DFT results

According to r2SCAN+U, LiO₆SV (No. 33) has a cell volume V of 427.7 Å³, a number of formula units Z of 4 and a volume per atom of 11.88 Å³.

According to Stillinger-Weber (force field), Hg₃Se₂Te (No. 36) has a cell volume V (24 atoms) of 717.3 Å³.

According to HSE06, Mo8Si3Ge (P422) has a cell volume V of 173.1 Å³, a number of formula units Z of 1 and a volume per atom of 14.43 Å³.

According to PET-MAD-S 1.6 (machine-learned potential), rhombohedral RbGeI3 (R3m) has a cell volume V (hexagonal axes, 15 atoms) of 661.6 Å³.

According to HSE06, the Y-Sc-Al-Pb compound YSc₃Al₄Pb₄ (No. 8) has a cell volume V (24 atoms) of 550.9 Å³.

At the EAM (force field) level, the Pd-Pt-Ag compound PdPt₄Ag₄ (No. 139) shows a cell volume V (18 atoms) of 274.1 Å³.

At the r2SCAN level, NSeTa (No. 198) shows a cell volume V (12 atoms) of 182.9 Å³.

At the r2SCAN+rVV10 level, ZnHgTe₂ (zinc mercury telluride) (No. 11) shows a cell volume V of 250.3 Å³ and a number of atoms in the cell of 8.